{"formula": "monoclinic copper sulfate", "sg": "C2/c", "case": "evaluated at temperature T = 300 K", "xc": "r²SCAN", "median speed of heat-carrying phonons along the lowest-κ direction [km s⁻¹]": 1.6, "median phonon lifetime (heat-carrying modes, minimum-κ direction) [ps]": 11}
{"formula": "tetragonal Ir2ScY2", "sg": "P4/mbm", "xc": "r²SCAN", "density of electronic states at εF [per eV per atom]": 0.56}
{"formula": "TaGe2", "sg": "I4/mmm", "xc": "r²SCAN", "single-crystal elastic constant C11 [GPa]": 267, "single-crystal elastic constant C12 [GPa]": 124, "single-crystal elastic constant C13 [GPa]": 81.3, "single-crystal elastic constant C33 [GPa]": 357, "single-crystal elastic constant C44 [GPa]": 165, "single-crystal elastic constant C66 [GPa]": 178}
{"formula": "amorphous GeSbSe (atomic ratio Ge:Sb:Se = 44:17:39)", "xc": "r²SCAN+rVV10", "remark": "a learned potential made the glass", "mean Z*_Ge [e]": 1.50, "mean Z*_Sb [e]": 1.10, "mean Z*_Se [e]": -2.10}
{"formula": "FrSeO2F", "sg": "P21/m", "xc": "PBEsol", "hole effective mass mh* harmonically averaged over directions [m₀]": 3.692, "Voigt–Reuss–Hill shear modulus [GPa]": 5.77, "polycrystalline Young's modulus (Hill) [GPa]": 14.62, "Poisson's ratio (Hill)": 0.267, "polycrystalline longitudinal sound velocity [km s⁻¹]": 1.923}
{"formula": "hexagonal Al6CoGe2", "sg": "P-6", "xc": "HSE06", "remark": "doubtful: it includes the strain energy of another functional's geometry", "E_form [eV per atom]": -0.03}
{"formula": "amorphous Zr18.5Al13.4La4.4O63.7", "xc": "r²SCAN+rVV10", "remark": "a learned potential made the glass", "cv (harmonic, 500 K) [J/g·K]": 0.597, "cv (harmonic, 600 K) [J/g·K]": 0.620}
{"formula": "triclinic CaPO3F·2H2O", "sg": "P-1", "case": "conduction electrons", "xc": "HSE06 + spin-orbit coupling", "thermopower S with 1e+18 carriers/cm³ at 300 K [μV K⁻¹]": -410, "thermopower S with 1e+19 carriers/cm³ at 300 K [μV K⁻¹]": -219, "thermopower S with 1e+20 carriers/cm³ at 300 K [μV K⁻¹]": -71}